Computed values

Within rev-vdW-DF2, V2Sn3S3Se7 (P3m1) is found to have a cell volume V of 342.4 Å³, a number of atoms in the cell of 15 and a volume per atom of 22.83 Å³.
beta-antimony telluride was studied in PET-OMat-S+D3(BJ) (machine-learned potential), where its cell volume V (Z = 4) equals 621.0 Å³ and its volume per atom equals 31.05 Å³.